AFQMC predicts that rock-salt BaO [Fm-3m] (at 4 GPa) has a volume of 20.2 Å³ per atom.

DFT-PBEsol gives Ti₄Pt₄SnSi₃ [P-43m] a volume of 17.3 Å³ per atom.

DFT-r2SCAN predicts that Y2InSn [P21/m] has an incompressibility of 66 GPa.

DFT-r2SCAN gives Ba4Fe3S6F4 [Pnma] a DOS effective mass m_d* of the conduction band of 14 mₑ, an effective density of states in the conduction band at room temperature of 1.3e+21 cm^-3, an energy offset of the next same-spin conduction band of 0.00 eV, a hole effective mass of 4.3 mₑ, a m*_DOS,h of 6.1 mₑ and an effective valence band density of states (300 K) of 3.8e+20 cm^-3.

DFT-HSE06 predicts that Rb₂K₂ZnSb₂ [R-3m] has a calculated smallest direct gap of 1.47 eV, a calculated SOC-corrected band gap of 1.29 eV and a calculated minimum direct band gap with spin-orbit coupling of 1.29 eV.

DFT-r2SCAN predicts that Sr₂Pd₄Si₃ [Cmce] has a volume-normalized absorption cross section of a small nanosphere in water (400–700 nm) of 25 μm²/μm³ and a volume-normalized absorption cross section of a small nanosphere in water (700–1350 nm) of 6.0 μm²/μm³.

r²SCAN+rVV10 gives In2Ge2TeSe [R3m] a ρ_calc of 5.51 g/cm^3, a formation energy ΔE_cp relative to the most competing phases of 29 meV per atom and a cohesive energy per atom of 3.43 eV/atom.

DFT-r2SCAN predicts that CaMo6S8 [R-3] has a superconducting gap Δ of 4.8 meV, a superconducting gap spread of 30 %, a London magnetic penetration depth of 210 nm, a coherence length of 2.5 nm, an electronic heat capacity coefficient renormalised by electron-phonon coupling of 70 mJ/(K² mol of formula units) and a N(E_F) for both spins of 0.69 per eV per atom.